Simulation summary

crystal  space group  case  theory  remark  binding energy (positive if they attract) (between neutral defects) [eV]
monoclinic HfO2  P21/c  Ba on Hf's site next to F on O's site  DFT-HSE06  the host may rearrange around Ba_Hf(0)  4.74